O<sub>3</sub>ScU (space group Imma) was studied in r2SCAN, where its magnetic moment equals 3.0 μB per formula unit.

HfTaRu2O8 (space group C2/m) was studied in MGGAC (remark: another spin order may be lower), where its magnetic moment equals 3.00 μB per formula unit.

Al<sub>2</sub>AuCs<sub>3</sub>Fe<sub>2</sub>H<sub>12</sub> (space group P-1) was studied in r²SCAN+rVV10, where its magnetic moment equals 0.00 μB per formula unit.

Ce2PtRh5B2 (space group I4/mmm) was studied in r2SCAN (remark: another spin order may be lower), where its magnetic moment equals 0.98 μB per formula unit.

Al<sub>2</sub>GeTe (space group I-42d) was studied in r²SCAN+rVV10, where its magnetic moment equals 0.00 μB per formula unit.

Within LAK, Co<sub>4</sub>GePt (space group P-6m2) (remark: another spin order may be lower) is found to have a magnetic moment of 7.3 μB per formula unit.

Within r2SCAN, Ge<sub>2</sub>La<sub>2</sub>Si (space group C2/m) is found to have a magnetic moment of 0.00 μB per formula unit.

Within r2SCAN, C<sub>4</sub>NTi<sub>5</sub> (space group R-3m) is found to have a magnetic moment of 0.00 μB per formula unit.

CoFe<sub>2</sub>Ni (space group Pmmm) was studied in PBEsol, where its magnetic moment equals 5.46 μB per formula unit.

Within r²SCAN+rVV10, Ag<sub>3</sub>Fe (space group Pm-3m) (remark: not the ground state) is found to have a magnetic moment of 3.13 μB per formula unit.

Within HSE06, MoS<sub>4</sub>Zr (space group P2/m) (remark: another spin order may be lower) is found to have a magnetic moment of 1.68 μB per formula unit.

S<sub>4</sub>Sn<sub>3</sub>Te<sub>4</sub>V (space group P3m1) was studied in r²SCAN+rVV10 (remark: another spin order may be lower), where its magnetic moment equals 1.24 μB per formula unit.

N<sub>4</sub>SrTa<sub>2</sub> (space group Cmcm) was studied in r2SCAN, where its magnetic moment equals 0.00 μB per formula unit.

Br<sub>5</sub>ClRb<sub>2</sub>Ru (space group I4mm) was studied in PBEsol+SOC (remark: another spin order may be lower), where its magnetic moment equals 1.96 μB per formula unit.

BaNi<sub>2</sub>O<sub>8</sub>Sr<sub>5</sub> (space group C2) was studied in PBEsol (remark: another spin order may be lower), where its magnetic moment equals 4.0 μB per formula unit.

Ba<sub>2</sub>CaEuMg<sub>2</sub> (space group I4/mmm) was studied in r2SCAN (remark: not the ground state), where its magnetic moment equals 7.74 μB per formula unit.

Within PBEsol, F<sub>6</sub>MnNi (space group R-3) is found to have a magnetic moment of 5.00 μB per formula unit.

AlCo<sub>2</sub>InO<sub>8</sub> (space group P-1) was studied in PBEsol (remark: another spin order may be lower), where its magnetic moment equals 4.00 μB per formula unit.

Within PBEsol, Fe<sub>2</sub>O<sub>7</sub>Sb<sub>2</sub> (space group C2/m) (remark: not the ground state) is found to have a magnetic moment of 8.22 μB per formula unit.

Li7Ba6Cu3MgGe4Si2S24 (space group P2) was studied in r2SCAN, where its magnetic moment equals 0.00 μB per formula unit.

Within r2SCAN, GeO2 (space group C2/c) is found to have a magnetic moment of 0.00 μB per formula unit.

Fe<sub>6</sub>Pd<sub>5</sub>Pt (space group P4/mmm) was studied in LDA (remark: another spin order may be lower), where its magnetic moment equals 19.21 μB per formula unit.

F<sub>6</sub>PtRh (space group C2) was studied in r2SCAN, where its magnetic moment equals 0.00 μB per formula unit.

Within r²SCAN+U, barium iron molybdate (space group I4/mmm) is found to have a magnetic moment of 0.00 μB per formula unit.

O<sub>6</sub>RuSr<sub>2</sub>Ti (space group P4/mmm) was studied in PBE (remark: doubtful; other calculations of this phase find no net moment), where its magnetic moment equals 0.71 μB per formula unit.

Fe<sub>4</sub>Ni<sub>3</sub>PdPt<sub>4</sub> (space group P1) was studied in PBEsol (remark: another spin order may be lower), where its magnetic moment equals 15.40 μB per formula unit.

mercury(I) oxide (space group Pccn) was studied in r²SCAN+rVV10, where its magnetic moment equals 0.00 μB per formula unit.

Within r2SCAN, molybdenum trioxide (space group R3m) is found to have a magnetic moment of 0.00 μB per formula unit.

F<sub>2</sub>NaO<sub>2</sub>Re (space group Cmcm) was studied in r2SCAN, where its magnetic moment equals 0.00 μB per formula unit.

CCr<sub>4</sub>PZn<sub>2</sub> (space group P-3m1) was studied in BLYP (remark: doubtful), where its magnetic moment equals 0.14 μB per formula unit.

Zn3SnO2F6 (space group P2/m) was studied in r²SCAN+rVV10, where its magnetic moment equals 0.00 μB per formula unit.

Cu<sub>2</sub>Ge<sub>2</sub>U (space group I4/mmm) was studied in optB86b-vdW (remark: other calculations of this phase find no net moment), where its magnetic moment equals 2.49 μB per formula unit.